Computed values

Task: estimate the r2SCAN meta-GGA result for orthorhombic La$_3$O$_6$Sc (Cmc2$_1$) (at a temperature of 600 K).
Answer: median mean free path of heat-carrying phonons 14 nm, median group velocity of heat-carrying phonons 2.6 km/s and κ-weighted median phonon relaxation time 4.6 ps